compound; symmetry; functional; difference between the direct and fundamental band gaps (HSE06+SOC) [eV]; Eg(HSE06) − Eg(HSE06+SOC) [eV]
monoclinic Ba2Ta4Se3S5; Pm, #6; HSE06 with spin-orbit coupling; 0.16; 0.00